Calculated properties

CsSc2F7 (Cmmm) was studied in r²SCAN, where its mean electronic relative permittivity equals 2.448 and its long-wavelength refractive index (mean over directions) equals 1.565.

Within r2SCAN+rVV10, ZrSc2Cs2S6 (C2/m, No. 12) is found to have a bulk modulus of 44 GPa.

CoV12Si3 (Pmmm, No. 47) was studied in r²SCAN, where its electrons per atom (filled shells, V 3d) equals 4.0, its band centre from the Fermi level (filled shells, V 3d) equals -1.70 eV, its electrons per atom (filled shells, Co 3d) equals 7.8, its band centre from the Fermi level (filled shells, Co 3d) equals -2.31 eV, its electrons per atom (filled shells, Si 3p) equals 3.2 and its band centre from the Fermi level (filled shells, Si 3p) equals -3.68 eV.

IrO2(100) [P42/mnm] on AlInP2(100) [P-4m2] [zincblende (110)], lattice match 2 was studied in r2SCAN+rVV10, where its shortest distance across equals 1.73 Å and its interface dipole equals 0.925 eV.

Within r2SCAN+D3(BJ)-ATM, AgLuFr2Br6 (Fm-3m, No. 225) (-0.75% uniaxial strain along [110]) is found to have a lowest optical phonon at the zone centre (negative if imaginary) of 24.32 cm⁻¹, a mean electronic relative permittivity of 3.483 and a long-wavelength refractive index (mean over directions) of 1.866.

Ti2S (P63/mmc, No. 194) was studied in PBEsol (remark: without LO-TO splitting), where its highest zone-center phonon equals 371 cm-1.

MgGe2VO6 (P21/c, No. 14) was studied in r2SCAN+U, where its hole mass (along b) equals 29 m_e.

PuNiBaS3 (Cmcm, No. 63) was studied in HSE06, where its computed gap of one spin equals 2.15 eV.